Formula	Symmetry	Functional	Calculated smallest valence-to-conduction band separation at the same k-point [eV]	Calculated band gap with SOC [eV]
C₁₄H₁₄CdN₆O₃S₂	C2/c	HSE	4.00	3.99
HgMnAl₄Se₈	P-4	HSE	2.71	2.64